Calculated properties

With r2SCAN+rVV10, we obtain for Ba6RhPt in Amm2, #38 a ρ × λ (worst axis) of 59.5 ×10⁻¹⁶ Ω m² and a spin polarization of the current of 2 %.
Calculations on Nb6Zn7 in R-3m, #166 with DFT-r2SCAN yield a ρ × λ (worst axis) of 37.9 ×10⁻¹⁶ Ω m².
Calculations on Sc3Mo3Ru10B4 in Amm2, #38 with DFT-r2SCAN yield a ρ × λ (worst axis) of 49.0 ×10⁻¹⁶ Ω m².
Calculations on LaPdAl11 in C2/m, #12 with DFT-r2SCAN yield a ρ × λ (worst axis) of 15.8 ×10⁻¹⁶ Ω m².
Calculations on Y2Zn6Al in C2/m, #12 with DFT-r2SCAN yield a ρ × λ (worst axis) of 15.9 ×10⁻¹⁶ Ω m².
With DFT-r2SCAN, we obtain for Fe2Rh4Ir3 in C2/m, #12 a ρ × λ (worst axis) of 15.5 ×10⁻¹⁶ Ω m².
With DFT-r2SCAN, we obtain for NiCu3 in C2/m a ρ × λ (worst axis) of 8.75 ×10⁻¹⁶ Ω m².
Calculations on Sc2PtIn in P4/mmm, #123 with DFT-r2SCAN yield a ρ × λ (worst axis) of 13.1 ×10⁻¹⁶ Ω m².
Calculations on DyReB4 in Pbam, #55 with DFT-r2SCAN yield a ρ × λ (worst axis) of 43.4 ×10⁻¹⁶ Ω m².
Calculations on Ca3CoGa3Ge2 in P-62m, #189 with DFT-r2SCAN yield a ρ × λ (worst axis) of 40.9 ×10⁻¹⁶ Ω m².
Calculations on Y3ScZn2 in P4/mmm, #123 with DFT-r2SCAN yield a ρ × λ (worst axis) of 30.2 ×10⁻¹⁶ Ω m² and a spin polarization of the current of -3 %.
With DFT-r2SCAN, we obtain for BaNi2Al3 in Cmcm, #63 a ρ × λ (worst axis) of 28.1 ×10⁻¹⁶ Ω m².
With DFT-r2SCAN, we obtain for HoRu3B2 in P6/mmm, #191 a ρ × λ (worst axis) of 13.0 ×10⁻¹⁶ Ω m².
With DFT-r2SCAN, we obtain for Tl3ScCr2Se6 in C2/m, #12 a ρ × λ (worst axis) of 864 ×10⁻¹⁶ Ω m² and a spin polarization of the current of 55 %.
With r2SCAN+rVV10, we obtain for La2NiSb4 in P-4m2, #115 a ρ × λ (worst axis) of 135 ×10⁻¹⁶ Ω m².
With DFT-r2SCAN, we obtain for TaCoPd in C2/m, #12 a ρ × λ (worst axis) of 32.9 ×10⁻¹⁶ Ω m².